Simulation summary

molybdenum nickel phosphide MoNiP₂ (P6₃/mmc) by DFT (r2SCAN) -> highest mode slope 2.8 cm-1/GPa, highest mode Gruneisen parameter 1.41, least Gruneisen parameter of modes from 50 cm-1 1.36, bulk modulus 198 GPa
potassium thallium copper chloride KTlCu₂Cl₄ (I222) by DFT (PBEsol) -> lowest optical phonon at the zone centre (negative if imaginary) 29.43 cm⁻¹, mean electronic relative permittivity 3.899, long-wavelength refractive index (mean over directions) 1.975
C₄H₆AgN₃O₃S (P1̄) by hybrid DFT (HSE06) -> calculated least direct gap 4.20 eV, calculated band gap with spin-orbit coupling 4.14 eV
BF₃OSr (P2₁/c) by DFT (r2SCAN) -> bulk over shear modulus 1.59, longitudinal sound speed 5.04 km/s, transverse sound speed 2.95 km/s, mean sound speed 3.27 km/s, Debye temperature 431 K, minimum lattice thermal conductivity 1.2 W/(m K)
Cu₂GeMgO₄ (C2/m), temperature: 300 by Boltzmann equation in r2SCAN -> mean lattice thermal conductivity at 300 K by the Boltzmann equation in r2SCAN 24.82 W/(m K), lattice thermal conductivity in r2SCAN at 300 K in the worst direction 15.73 W/(m K), ratio of the lattice thermal conductivity in r2SCAN at 300 K in the best direction to that in the worst 2.4, mean width of the phonons, as a share of their frequency, in r2SCAN at 300 K 1.3 %, share of the lattice thermal conductivity that is tunnelling between modes at 300 K by the Boltzmann equation in r2SCAN 1.09 %
Al₃AsGa₃N₃P₂ (P1), (2,2) superlattice by MS-PBEl -> calculated band gap 0.00 eV
MgMoN2 (P63/mmc), Li on Mg's site by hybrid DFT (HSE06) -> transition level above valence band (0/-1) 0.03 eV, transition level below conduction band (0/-1) 1.22 eV
Ga₃Ge₂IrScY₂ (Amm2) by DFT (r2SCAN) -> resistivity times mean free path along worst axis 39.3 ×10⁻¹⁶ Ω m²